Simulation summary

Calculations on trigonal bismuth indium vanadium oxide BiInV2O8 (P-3m1) with DFT-r2SCAN yield a bulk-to-shear modulus ratio of 3.74, a longitudinal wave speed c_L of 5.28 km s⁻¹, a v_t of 2.35 km s⁻¹, a mean sound speed of 2.65 km s⁻¹, a Debye temperature T_D of 319 K and a κ_ph,min of 0.91 W/(m K).

Calculations on Ga 2p3/2 core-level photoemission in luzonite AlAs4Ga3 (P-43m) with DFT-HSE06 yield an E_B measured from E_VBM of 1113.64 eV.

Calculations on ZrTe2 (R-3m) with r²SCAN+D3(BJ) yield an atomic volume of 32.0 A^3/atom.

Calculations on tetragonal Mn5In2Al intermetallic (I4/mmm) with DFT-r2SCAN (remark: doubtful: it relaxed to a cell whose proportions differ from the given one's by over 8%) yield an electronic density of states near the Fermi level (within about 0.2 eV) of 0.682 states/eV per atom, a spin polarization P close to the Fermi level of -49.46 %, a largest on-site spin moment of 3.832 Bohr magnetons and a M_orb for the most magnetic atomic species of 0.008 Bohr magnetons.

Calculations on AlInAs2 (100) [zincblende (110)]/trigonal SiO2 (01-11) with r²SCAN+rVV10 with HSE06 band edges yield a valence band step from SiO2 to AlInAs2 of 3.54 eV and a conduction band step from SiO2 to AlInAs2 of -2.92 eV.

Calculations on the (10-11) surface of Y2Fe17C3 (R-3m) (ending in half a plane of Fe over Fe and Fe4C) with DFT-r2SCAN yield a work function of 4.16 eV.

With DFT-r2SCAN, we obtain for monoclinic K3O3SV (P2_1/m) an average on-site force constant of K of 38 N/m, an average on-site force constant of V of 746 N/m, an average on-site force constant of O of 225 N/m and an average on-site force constant of S of 108 N/m.

Calculations on CoRuS4 (P21/c) with DFT-r2SCAN yield a Co 3d PDOS at E_F (states/eV/Co atom) of 0.17, a Ru 4d PDOS at E_F (states/eV/Ru atom) of 0.050 and a S 3p PDOS at E_F (states/eV/S atom) of 0.045.